DFT results

1. C15 TaCo<sub>2</sub> (space group Fd-3m): PBEsol net magnetic moment per f.u. 0.39 μB
2. spinel Y<sub>2</sub>CdSe<sub>4</sub> (space group Fd-3m): HSE06 net magnetic moment per f.u. 0.00 μB
3. ScRhBi2 (space group P4/nmm): r2SCAN net magnetic moment per f.u. 0.00 μB
4. AlRuO<sub>3</sub> (space group P-1): r2SCAN net magnetic moment per f.u. 0.00 μB
5. OsO<sub>2</sub> (space group Pmn2<sub>1</sub>): r2SCAN net magnetic moment per f.u. 0.00 μB
6. Fe<sub>3</sub>Al<sub>2</sub>Si (space group P-3m1): r2SCAN (remark: other calculations of this phase find no net moment) net magnetic moment per f.u. 1.08 μB
7. Al2RuFeO6 (space group R3): r2SCAN (remark: another spin order may be lower) net magnetic moment per f.u. 4.09 μB
8. KVWCl<sub>6</sub> (space group P-6): r2SCAN+U+rVV10 net magnetic moment per f.u. 0.00 μB
9. In<sub>2</sub>Ge<sub>2</sub>S<sub>3</sub> (space group P-3m1): r2SCAN+rVV10 net magnetic moment per f.u. 0.00 μB
10. Mn<sub>7</sub>NiCr<sub>4</sub>O<sub>16</sub> (space group C222): PBE+U (remark: another spin order may be lower) net magnetic moment per f.u. 3.00 μB
11. Mn<sub>4</sub>Pt<sub>5</sub> (space group I4/mmm): PBEsol (remark: other calculations of this phase find no net moment) net magnetic moment per f.u. 16.16 μB
12. Li2PbO3 (space group C2/c): HSE06+D3 net magnetic moment per f.u. 0.00 μB
13. InSbS3 (space group Pnma): r2SCAN+rVV10 net magnetic moment per f.u. 0.00 μB
14. Hg<sub>2</sub>CrOF<sub>5</sub> (space group P3<sub>1</sub>): PBE+U (remark: another spin order may be lower) net magnetic moment per f.u. 3.00 μB
15. LiVF4 (space group P2/c): r2SCAN+U net magnetic moment per f.u. 2.00 μB
16. Tl<sub>3</sub>Sb<sub>2</sub>Cl<sub>9</sub> (space group Pnma): r2SCAN+rVV10 net magnetic moment per f.u. 0.00 μB
17. Ba<sub>2</sub>H<sub>2</sub>Te (space group I4/mmm): r2SCAN+rVV10 net magnetic moment per f.u. 0.00 μB
18. Co<sub>3</sub>NiSiGe (space group Pm): revPBE (remark: another spin order may be lower) net magnetic moment per f.u. 1.85 μB
19. AuCu3-type TmPt<sub>3</sub>: PBE+D3 (remark: 4f moments left out) net magnetic moment per f.u. 0.00 μB
20. LuSn<sub>2</sub>NbO<sub>6</sub> (space group I4/m): r2SCAN net magnetic moment per f.u. 0.00 μB
21. L10 CoPd: PBE net magnetic moment per f.u. 2.27 μB
22. Ba<sub>2</sub>GeAs<sub>2</sub> (space group P2<sub>1</sub>/c): r2SCAN+rVV10 net magnetic moment per f.u. 0.00 μB
23. Nb<sub>3</sub>B (space group Pm-3n): r2SCAN net magnetic moment per f.u. 0.00 μB
24. Ni<sub>6</sub>MnO<sub>8</sub> (space group R-3m): PW91 (remark: another spin order may be lower) net magnetic moment per f.u. 3.0 μB
25. (H<sub>3</sub>O)HgF<sub>3</sub> (space group R3c): r2SCAN+rVV10 net magnetic moment per f.u. 0.00 μB
26. Bi<sub>7</sub>MnV<sub>8</sub>O<sub>32</sub> (space group P1): r2SCAN (remark: the magnetic order is undecided) net magnetic moment per f.u. 4.00 μB
27. Li<sub>4</sub>SiO<sub>4</sub> (space group Cmcm): PBE net magnetic moment per f.u. 0.00 μB
28. Mn<sub>5</sub>NiSi<sub>6</sub> (space group P2<sub>1</sub>/m): r2SCAN net magnetic moment per f.u. 0.00 μB
29. AgZnGaTe<sub>3</sub> (space group Cm): HSE06 net magnetic moment per f.u. 0.00 μB
30. Dy<sub>4</sub>O<sub>5</sub>Se (space group P-3m1): r2SCAN (remark: 4f moments left out) net magnetic moment per f.u. 0.00 μB
31. MnFe<sub>2</sub>Al<sub>4</sub> (space group R-3m): revTPSS (remark: not the ground state) net magnetic moment per f.u. 5.34 μB
32. VMoN<sub>2</sub> (space group P4/mmm): RPBE (remark: another spin order may be lower) net magnetic moment per f.u. 0.63 μB